| compound | symmetry | theory | atomic volume [Å3/atom] |
|---|---|---|---|
| CaBi2S4 | Cmcm | PET-OMat-S (machine-learned potential) | 25.7 |